* ZrCo6Ge6 [P6/mmm]: r²SCAN unit cell volume (Z = 1) 167.8 Å³, volume per atom 12.91 Å³
* In5AlP4Sb2 [P3m1]: PBEsol volume of the unit cell 328.2 Å³, number of atoms in the cell 12
* Sr4Ni4Sn2Si3Ge3 [Cm]: PBEsol cell volume V (32 atoms) 631.8 Å³, volume per atom 19.74 Å³
* PbCd4SeTe4 [R3m]: PET-OMAD-S+D3(BJ) (machine-learned potential) unit cell volume (hexagonal axes, 30 atoms) 1013 Å³, volume per atom 33.78 Å³
* anti-rutile Ti2N: TM cell volume V (Z = 2) 73.78 Å³, volume per atom 12.30 Å³
* 24R-SiC: LDA volume of the unit cell (hexagonal axes) 490.3 Å³, number of atoms in the cell 48
* cubic Ba2CaWO6: r²SCAN cell volume V (Z = 4) 593.6 Å³, volume per atom 14.84 Å³
* Cu2CdGeSe2S2 [C2]: r²SCAN+rVV10 cell volume V 337.1 Å³, number of formula units Z 2, volume per atom 21.07 Å³
* YNi [P21/m]: PBEsol volume of the unit cell (4 atoms) 77.23 Å³
* Ta3NbNi8Cu4 [Fmm2]: PET-OMat-S (machine-learned potential) cell volume V 808.8 Å³, number of formula units Z 4, volume per atom 12.64 Å³
* Co2PtNi [Cmmm]: MACE-MPA-0 (machine-learned potential) unit cell volume (8 atoms) 99.08 Å³, volume per atom 12.39 Å³
* Pt2Pd3Ni3 [Pmmm]: HSE06 (remark: doubtful) unit cell volume (8 atoms) 111.9 Å³